Computed values

Compound; Space group; Functional; Wavelength of the dip in reflectivity [nm]; R_min at the reflectivity dip [%]
Sn₂Sb; I4/mmm; r2SCAN+rVV10; 720; 76
SrPt₂SnSb; P4/nmm; DFT (r2SCAN); 610; 53
Mg₂TiRh₃; Cmmm; DFT (r2SCAN); 530; 47
Mo₅B₃; I4/mcm; DFT (r2SCAN); 460; 46
Rb3Au7; Cmmm; DFT (r2SCAN); 720; 30
Sc₆AsP₂S₃; C2/m; DFT (r2SCAN); 750; 15
Zr₂Fe₃Co; R3̄m; DFT (r2SCAN); 450; 51
Cu₃Bi; Pm3̄m; DFT (r2SCAN); 720; 55
Ca₂Zn₂Sn; Cmmm; DFT (r2SCAN); 420; 40
HfCoNiGa; F4̄3m; DFT (r2SCAN); 460; 36
CsCo₂As₂; I4/mmm; DFT (r2SCAN); 510; 34
LaMgCu2Zn; I-4m2; DFT (r2SCAN); 650; 61
HfNb₂Ir; F4̄3m; DFT (r2SCAN); 620; 59
Zr₃TiNb₃N₈; R3̄m; DFT (r2SCAN); 460; 23
Mn₃NiRh₄; Pmmm; DFT (r2SCAN); 690; 60
Y₆IrAg₅; Cmmm; DFT (r2SCAN); 400; 31
La₂Ir₃Pd₂B₄; Fmmm; DFT (r2SCAN); 460; 37
SrCa2Al6; P6/mmm; DFT (r2SCAN); 460; 47
WMoTe2S2; P-6m2; r2SCAN+rVV10; 480; 38
YGaSi; I41md; DFT (r2SCAN); 400; 42
Fe4Ir; I4/m; DFT (r2SCAN); 420; 51
V₃Rh; Immm; DFT (r2SCAN); 460; 56
Ca₃Cu₄Zn₂; C2/m; DFT (r2SCAN); 670; 69
ZrCoCuIn; F-43m; DFT (r2SCAN); 450; 41